Calculated properties

[r²SCAN] Ba2Sr2Zn3Si5 (#187): λ at the reflectance dip = 500 nm, R at the reflectance dip = 35 %
[r²SCAN] Zr4Ta4N11 (C2/m), interstitial He (remark: in a cell of 19 atoms): binding energy (BE) of one additional He atom = -0.13 eV, V(host + one He atom) − V(host) = 0.4 Å^3
[HSE06+BSE] Y2O2BrI (#99), ultrathin sheet, 1 monolayer: exciton binding energy (lowest direct state) = 0.795 eV, optical gap (lowest bright exciton) = 3.988 eV
[r²SCAN] kesterite Ag2ZnGeS4: electron Fröhlich parameter α_e = 0.400, stabilisation energy of the electron polaron = 14 meV, m*_pol (electron) = 0.20 m_0, Fröhlich α (holes) = 0.865, hole-polaron binding energy E_b = 30 meV, effective LO phonon energy ħω_LO = 35 meV
[r2SCAN+U] Sr2YCu2MnO7 (Ima2): energy above the hull (EAH) = 74 meV per atom, D_calc = 5.49 g/cm3
[r²SCAN] Ca3Ge2P4 (P21/c), (10-1) surface, ending in Ge over GeP, from the bulk band edges: surface ionisation energy = 4.21 eV
[HSE06] PbCdSe2 (#166), under uniaxial strain of +1% in the [0001] direction: theoretical lowest direct bandgap = 1.350 eV
[HSE06] UNp2TaN4 (#10): theoretical energy gap = 0.00 eV